Crystal  Symmetry  System  Theory  Surface IP [eV]
orthorhombic La3O7Sb  Cmcm  (001) slab, 2 O termination above LaSb, from the bulk band edges  HSE  6.73
ZnSO4  Cmcm  (111) surface, ending in half a plane of Zn over O, from the bulk band edges  HSE  9.16
monoclinic MnV2O6 (manganese(II) metavanadate)  C2/c  (100) slab, O termination above O, V and O, from the bulk band edges  r2SCAN+U  7.95
monoclinic B2Ca2O10PbY2  P21/c  (010) slab  r²SCAN  5.18
rhombohedral Rb2O (rubidium(I) oxide)  R-3m  (11-20) slab, film thickness 8.3 Å  rVV10  2.25
trigonal Br6Li2Pt  P-31m  free-standing 2D crystal, 3L  HSE06+D3  7.84
tetragonal LiNSr  P42/mmc  (101) slab, half a plane of Li termination above Sr, from the bulk band edges  HSE  2.27
LiTa3O8  C2/c  (110) surface  r²SCAN  8.95
Cd4TeSe3  R3m  (11-20) surface, ending in Cd4TeSe3 over Cd4TeSe3, from the bulk band edges  HSE  5.65
orthorhombic Li3N4NbSr2  Pnnm  (010) slab, half a plane of N termination above half a plane of Sr, half a plane of N and Li2Nb, from the bulk band edges  r²SCAN  4.28
ZnNi(CN)4  P42/mcm  (111) surface, ending in half a plane of Ni over ZnCN, from the bulk band edges  r²SCAN  6.99
natrotantite (Na2O11Ta4)  -  (11-20) slab, 2 O (out of TaO2) termination above half a plane of O, 2 Ta, 2 O, Ta (out of TaO2) and 2 O, from the bulk band edges  HSE  8.45
rhombohedral In3O6Sn  R-3  (0001) slab  r²SCAN  6.13
In2Te3  C2/m  sheet, 1 layer  DFT-LDA  5.03
LiCu2PS4  Pmn21  (110) surface  r²SCAN  5.02
trigonal GeHgSe  P3m1  (11-20) slab, film thickness 9.8 Å  WC  4.57
orthorhombic ClO8Si2Y3  Pnma  (010) slab, O termination above YO, from the bulk band edges  r²SCAN  7.72
HfSeTe  Cm  sheet, 1 layer  r2SCAN+D3(BJ)  4.95
rhombohedral B6O18ScSr6Y  R-3  (3-2-12) slab  r²SCAN  5.60
monoclinic C4H6O7Sr  P21  (10-1) slab, H (out of CH) termination above 2 O, H, H, O, C, C (out of CH) and H, from the bulk band edges  r2SCAN+rVV10  7.30
pyroxmangite (manganese(II) metasilicate)  -  (01-1) slab, O (out of MnSiO4) termination above Mn, O, MnSiO3 (out of MnSiO4), O, MnSi, MnO2, 2 O, MnSi2O2, O, MnO3 and MnSi2, from the bulk band edges  HSE  6.86
cubic BiRuTa  F-43m  (110) slab  r2SCAN+rVV10  4.22
orthorhombic BaO6Te2  Cmcm  (110) slab, O (out of BaO) termination above Te, 2 O, Ba (out of BaO) and 2 O, from the bulk band edges  HSE  6.52
hexagonal AlK6Na3Sb4  P63/mmc  (10-10) slab, 2 Sb termination above 2 K, from the bulk band edges  HSE  3.96